Task: estimate the DFT-PBEsol result for cubic Y$_{4}$N$_{3}$ [No. 217].
Answer: magnetic moment 0.00 Bohr magnetons per atom

Q: What does r2SCAN+rVV10 give for tetragonal ordered GaSb$_{0.5}$P$_{0.5}$ [No. 115]?
A: The phonon free energy F$_{ph}$(50 K) is 35 meV per atom, the phonon free energy F$_{ph}$(100 K) is 31 meV per atom, the phonon free energy F$_{ph}$(200 K) is 14 meV per atom, the phonon free energy F$_{ph}$(298 K) is -15 meV per atom, the phonon free energy F$_{ph}$(600 K) is -143 meV per atom and the phonon free energy F$_{ph}$(1000 K) is -373 meV per atom.

Q: What does r2SCAN+SOC give for the point defect Cd$_{\mathrm{Hf}}$ (6-fold site) in tetragonal Hf$_{3}$Si$_{2}$ [No. 127] (1/18 substitution)?
A: The DOS within ~0.4 eV of E$_{F}$ is 0.538 states/eV per atom.

Q: What does r2SCAN+rVV10 give for a CoPt (001) (P4/mmm)/GeAsSe (001) (Pnna) stack (remark: this method failed a lab check: work of separation)?
A: The work of separation is 2.14 J m-2.

Q: What does r2SCAN with spin–orbit coupling give for conduction electrons in orthorhombic Ba(BF$_{4}$)F [No. 31]?
A: The Seebeck coefficient at 600 K and a carrier concentration of 1e+18 cm⁻³ is -519 μV/K, the Seebeck coefficient at 600 K and a carrier concentration of 1e+19 cm⁻³ is -323 μV/K, the Seebeck coefficient at 600 K and a carrier concentration of 1e+20 cm⁻³ is -145 μV/K and the Seebeck coefficient at 600 K and a carrier concentration of 1e+21 cm⁻³ is -67 μV/K.

Q: What does r2SCAN+rVV10 give for orthorhombic BaAl$_{2}$S$_{4}$ [No. 66] (300 K)?
A: The κ$_{L}$ ∥ a (within one 100 nm grain) is 6.9 W m⁻¹ K⁻¹, the intragranular κ$_{lat}$ along the b axis (grain size 100 nm) is 2.0 W m⁻¹ K⁻¹ and the lattice thermal conductivity along the c axis within a single 100 nm grain is 1.7 W m⁻¹ K⁻¹.

Q: What does DFT-r2SCAN give for trigonal Rb$_{3}$AcPu$_{2}$O$_{9}$ [No. 164]?
A: The ΔE$_{f}$ is -2.67 eV per atom.

Q: What does DFT-r2SCAN give for hexagonal TbPtSn [No. 189]?
A: The occupation n_5p per Sn atom is 2.9 and the occupied Sn 5p band center relative to the Fermi level is -3.28 eV.